r2SCAN+rVV10 gives gallium antimonide-I a surface energy of the most stable facet and termination of 0.69 J/m^2.

r2SCAN gives CuNb3O8 (space group P21/c) a surface energy of the most stable facet and termination of 0.59 J/m^2.